r²SCAN gives LaFe3Si2 in P6_3/mmc a ΔH_f of -0.46 eV per atom.
r2SCAN+rVV10 gives K3U2Se6 in R-3c a ΔH_f of -1.52 eV per atom.
HSE06 predicts that FeCo5 in P-62m (remark: doubtful: it includes the strain energy of another functional's geometry) has a ΔH_f of 0.09 eV per atom.
PBEsol gives In7NAs6 in R3 a ΔH_f of -0.12 eV per atom.
r2SCAN+SOC predicts that Ir3Si2 in P-3m1 has a ΔH_f of -0.64 eV per atom.
r²SCAN predicts that Ru2CoNiAl4 in P4/mmm has a ΔH_f of -0.69 eV per atom.
HSE06+D3(BJ) gives ZrTiVS6 in Cm a ΔH_f of -1.49 eV per atom.
r²SCAN gives Ba5SrPd in Immm a ΔH_f of -0.17 eV per atom.
PBEsol gives WMoN in P-421m a ΔH_f of -0.35 eV per atom.
r2SCAN+rVV10 predicts that Ba6AuAs2N in P2_1/c has a ΔH_f of -0.95 eV per atom.
r²SCAN gives Heusler Fe2VAl a ΔH_f of -0.26 eV per atom.
HSE06 predicts that SrAg2Se2 in I4/mmm has a ΔH_f of -0.94 eV per atom.